## BeHfMg15Si15As24P8(1-10) surface (space group P1)
r²SCAN results
surface energy: 0.8 J/m²

## NiNb2O6 (nickel niobate) (space group P42/mnm), (100) face, top layer 3 O, then NiNb2
r²SCAN+U results
surface energy: 1.1 J/m²